Computed values

| compound | symmetry | theory | remark | result |
|---|---|---|---|---|
| ZrAuGa | P-6m2 | r²SCAN | - | cell volume 111.1 Å³; number of formula units Z 2 |
| NiIrTe6 | R-3 | r²SCAN | - | unit cell volume (hexagonal axes) 591.6 Å³; number of formula units Z 3 |
| Ga2Al2N3P | P3m1 | PBE | - | unit cell volume 105.4 Å³; number of formula units Z 1 |
| Ag2CdGeSe4 | I-42m | PBE | - | volume of the unit cell (Z = 2) 436.6 Å³ |
| Li2PdNbO2 | P-6m2 | r²SCAN | - | volume of the unit cell 67.08 Å³; number of atoms in the cell 6; volume per atom 11.18 Å³ |
| PZT 20/80 | Cmm2 | r²SCAN+rVV10 | - | unit cell volume (50 atoms) 652.5 Å³ |
| LiO4I | I41/a | MACE-MPA-0+D3(BJ) (machine-learned potential) | doubtful: it relaxed to a cell whose proportions differ from the given one's by over 8% | unit-cell volume 316.4 Å³; number of atoms in the cell 24 |
| InGaAl2N4 | P-42m | PET-OMat-S (machine-learned potential) | - | unit-cell volume 97.13 Å³; number of atoms in the cell 8 |
| LiRhZn2 | Fm-3m | PET-OMAD-S (machine-learned potential) | - | unit cell volume (16 atoms) 208.8 Å³ |
| GeP | P-3m1 | MACE-MPA-0+D3(BJ) (machine-learned potential) | - | unit-cell volume (Z = 2) 79.78 Å³ |
| NbS2Cl2 | C2/m | optB86b-vdW | - | cell volume (20 atoms) 431.6 Å³ |
| Si2CGe | I-42d | PET-OMat-S (machine-learned potential) | - | unit cell volume 241.7 Å³; number of atoms in the cell 16 |